Simulation summary

TiTaNi2Si2(010) (Amm2, No. 38), 5.9 Å thick by DFT-PBEsol -> N(E) within ~0.2 eV of E_F 0.951 states/eV per atom
MgPt2 (Fd-3m, No. 227) by LDA+SOC -> N(E) within ~0.2 eV of E_F 0.679 states/eV per atom